MgHf3C [Pm-3m] | WC | unit cell volume 91.22 Å³ | number of formula units Z 1
Ba$_2$Ca$_2$BiTe$_2$Br [I4/mmm] | B1WC | unit cell volume 597.2 Å³ | number of formula units Z 2
zinc beryllium selenide Zn$_4$Be$_{12}$Se$_{15}$ [I$\bar{4}$3m] | r2SCAN+rVV10 | unit cell volume (62 atoms) 1100 Å³
ordered Ba$_{2.5}$Sr$_{0.5}$Lu$_2$O$_5$Te [I4mm] | MACE-MPA-0 (machine-learned potential) | unit cell volume (44 atoms) 903.5 Å³
palladium thallium boride Pd$_6$Tl$_2$B [P4/mmm] | DFT (r2SCAN) | unit cell volume 142.2 Å³ | number of formula units Z 1
SiPN3 [Cc] | DFT (r2SCAN) | unit cell volume (Z = 8) 448.8 Å³
boron phosphide (BP) [P$\bar{6}$m2] | r2SCAN+rVV10 | unit cell volume (Z = 2) 65.54 Å³
lanthanum niobium indium carbide LaNbInC [P6$_3$mc] | DFT (PBE) | unit cell volume (8 atoms) 160.8 Å³
potassium lithium oxide KLiO [F$\bar{4}$3m] | DFT (r2SCAN) | unit cell volume (Z = 4) 195.0 Å³
Ni$_5$AuZn$_6$ intermetallic [Pmmm] | PET-OMat-S (machine-learned potential) | unit cell volume 152.5 Å³ | number of atoms in the cell 12
NbZrCN [P4/mmm] | PET-OMat-S (machine-learned potential) | unit cell volume (4 atoms) 47.31 Å³ | volume per atom 11.83 Å³
Ag3NiBr8 [C2/m] | r2SCAN+U+rVV10 | unit cell volume (Z = 2) 632.9 Å³
lithium strontium tin selenide Li$_2$SrSnSe$_4$ [I$\bar{4}$2m] | DFT (PBEsol) | unit cell volume 396.8 Å³ | number of atoms in the cell 16
calcium manganese oxide CaMn$_4$O$_5$ [I$\bar{4}$] | r2SCAN+U | unit cell volume 279.0 Å³ | number of atoms in the cell 20
In2NP [R3m] | DFT (PBE) | unit cell volume (hexagonal axes, 12 atoms) 252.0 Å³
Ti$_3$Ru$_2$Ga$_3$ intermetallic [P$\bar{6}$2m] | MACE-MPA-0 (machine-learned potential) | unit cell volume (Z = 1) 123.8 Å³ | volume per atom 15.48 Å³
WRhIr intermetallic [P2$_1$/m] | DFT (r2SCAN) | unit cell volume 86.70 Å³ | number of atoms in the cell 6
Rb$_2$SeF$_6$ [Fm$\bar{3}$m] | DFT (r2SCAN) | unit cell volume (Z = 4) 645.1 Å³ | volume per atom 17.92 Å³
mercury zinc fluoride HgZnF$_4$ [I4$_1$/a] | r2SCAN+rVV10 | unit cell volume 307.2 Å³ | number of formula units Z 4 | volume per atom 12.80 Å³
NiAu$_4$Ag intermetallic [P4/mmm] | BEEF-vdW | unit cell volume (Z = 1) 103.8 Å³
scandium vanadate (ScVO$_4$) [P2/c] | PET-OMAD-S (machine-learned potential) | unit cell volume (12 atoms) 120.5 Å³
Er11Ir4Tl9 [Cmmm] | DFT (r2SCAN) | unit cell volume (48 atoms) 1149 Å³ | volume per atom 23.94 Å³
Ti5MoSb3 [P63/mcm] | DFT (r2SCAN) | unit cell volume 324.5 Å³ | number of formula units Z 2
Y$_7$CmB$_{16}$ [P6/mmm] | DFT (r2SCAN) | unit cell volume (24 atoms) 293.0 Å³
titanium zinc nitride Ti$_3$ZnN [P6$_3$/mmc] | DFT (r2SCAN) | unit cell volume 136.4 Å³ | number of formula units Z 2
Ni$_6$SiGe [P4/mmm] | DFT (r2SCAN) | unit cell volume 85.76 Å³ | number of formula units Z 1 | volume per atom 10.72 Å³
In2AlGaO6 [Cm] | MACE-MPA-0+D3(BJ) (machine-learned potential) | unit cell volume 235.7 Å³ | number of formula units Z 2
zinc palladium scandium fluoride ZnPdScF$_7$ [Pmmm] | DFT (r2SCAN) | unit cell volume (Z = 1) 141.9 Å³ | volume per atom 14.19 Å³
TeSe2 [C2/m] | r2SCAN+D3(BJ) | unit cell volume 331.4 Å³ | number of atoms in the cell 12 | volume per atom 27.61 Å³
dhcp aluminum [P6$_3$/mmc] | DFT (PBEsol) | unit cell volume 65.01 Å³ | number of atoms in the cell 4
sodium scandium oxide NaScO$_2$ [I4$_1$/amd] | vdW-DF | unit cell volume (Z = 4) 191.3 Å³
AgCuRu$_2$ intermetallic [Pmmm] | DFT (r2SCAN) | unit cell volume 56.59 Å³ | number of atoms in the cell 4